trigonal scandium gallium aluminum nitride ScGaAl2N4 (P3m1)
functional: LDA
cell volume V: 181.7 Å³
number of atoms in the cell: 16

Hf5BN3 (R-3m)
functional: r2SCAN
cell volume V (hexagonal axes): 1448 Å³
number of atoms in the cell: 108

tetragonal lithium lanthanum titanium oxide Li2La2Ti3O10 (I4/mmm)
functional: PBEsol
unit cell volume: 386.4 Å³
number of formula units Z: 2

α-Sn
functional: OFR2
unit-cell volume (8 atoms): 275.5 Å³

hexagonal barium copper bismuth arsenide Ba2Cu2BiAs (P-6m2)
functional: SevenNet-l3i5 (machine-learned potential)
unit cell volume (Z = 4): 682.1 Å³
volume per atom: 28.42 Å³

tetragonal mercury thallium fluoride HgTl2F2 (I4/mmm)
functional: r2SCAN
unit cell volume (Z = 2): 249.9 Å³

cubic lanthanum nickel oxide La2Ni2O7 (Fd-3m)
functional: PBEsol
volume of the unit cell (88 atoms): 1050 Å³

InNbO3 (R3m)
functional: PBEsol
unit cell volume (hexagonal axes, 15 atoms): 201.1 Å³

rhombohedral Pb4SnS4Se (R3m)
functional: PBEsol
unit cell volume (hexagonal axes): 774.2 Å³
number of atoms in the cell: 30

hexagonal yttrium copper arsenide Y2CuAs2 (P63/mmc)
functional: PET-MAD-S 1.6 (machine-learned potential)
unit cell volume: 211.1 Å³
number of formula units Z: 2

V2MoSe6 (Cmcm)
functional: r²SCAN+rVV10
cell volume V (36 atoms): 741.6 Å³

orthorhombic zinc tungsten oxide ZnWO3 (Fddd)
functional: r²SCAN+U
unit cell volume: 936.0 Å³
number of formula units Z: 16
volume per atom: 11.70 Å³